Computed values

La₅PtZn₂ in Pbam, orthorhombic by r²SCAN => interband ε2 (0.5 eV) 78, interband ε2 (0.75 eV) 64, interband ε2 (1 eV) 49, interband ε2 (1.25 eV) 36, interband ε2 (1.5 eV) 31, interband ε2 (2 eV) 21
Ca2PtCu4Ge3 in P-4m2 by r²SCAN => interband ε2 (3 eV) 7.2, interband ε2 (5 eV) 6.4
CaMg₄Sn₅ in P4/mmm, tetragonal by r²SCAN => interband ε2 (3 eV) 16, interband ε2 (5 eV) 3.3
Y₃ZrO in Pm3̄m, cubic by r²SCAN => interband ε2 (3 eV) 9.7, interband ε2 (5 eV) 3.9
CeRu₂Si₂ in I4/mmm, tetragonal by r²SCAN => interband ε2 (3 eV) 11, interband ε2 (5 eV) 10
SrCaZn in I4mm by r²SCAN => interband ε2 (0.5 eV) 57, interband ε2 (0.75 eV) 34, interband ε2 (1 eV) 18, interband ε2 (1.25 eV) 16, interband ε2 (1.5 eV) 15, interband ε2 (2 eV) 6.7
YPd6Cu6 in Immm by r²SCAN => interband ε2 (3 eV) 15, interband ε2 (5 eV) 5.0
La3RuGa3Ge2 in P-62m by r²SCAN => interband ε2 (0.5 eV) 19, interband ε2 (0.75 eV) 19, interband ε2 (1 eV) 18, interband ε2 (1.25 eV) 22, interband ε2 (1.5 eV) 20, interband ε2 (2 eV) 24
Pd₃PtBi₂ in Immm, orthorhombic by r²SCAN => interband ε2 (0.5 eV) 47, interband ε2 (0.75 eV) 50, interband ε2 (1 eV) 53, interband ε2 (1.25 eV) 52, interband ε2 (1.5 eV) 37, interband ε2 (2 eV) 27
Ca₃Rh₃Zn₈ in Immm, orthorhombic by r²SCAN => interband ε2 (3 eV) 8.4, interband ε2 (5 eV) 3.7
Ir₅PtAl₆ in Cmmm, orthorhombic by r²SCAN => interband ε2 (0.5 eV) 34, interband ε2 (0.75 eV) 26, interband ε2 (1 eV) 20, interband ε2 (1.25 eV) 16, interband ε2 (1.5 eV) 14, interband ε2 (2 eV) 11
BaRu₂Ge₂ in Fddd, orthorhombic by r²SCAN => interband ε2 (3 eV) 9.1, interband ε2 (5 eV) 6.4
Zr₇In₃N₂ in Cmmm, orthorhombic by r²SCAN => interband ε2 (0.5 eV) 51, interband ε2 (0.75 eV) 43, interband ε2 (1 eV) 30, interband ε2 (1.25 eV) 25, interband ε2 (1.5 eV) 21, interband ε2 (2 eV) 21
Sc₂ZrIr₂ in P3̄m1, trigonal by r²SCAN => interband ε2 (0.5 eV) 21, interband ε2 (0.75 eV) 14, interband ε2 (1 eV) 13, interband ε2 (1.25 eV) 13, interband ε2 (1.5 eV) 12, interband ε2 (2 eV) 25
Co₂AuSn₄ in R3̄m, rhombohedral by r²SCAN => interband ε2 (0.5 eV) 41, interband ε2 (0.75 eV) 26, interband ε2 (1 eV) 24, interband ε2 (1.25 eV) 21, interband ε2 (1.5 eV) 21, interband ε2 (2 eV) 21
Y₈Si₃SeS₄ in R3̄m, rhombohedral by r²SCAN => interband ε2 (3 eV) 7.6, interband ε2 (5 eV) 6.2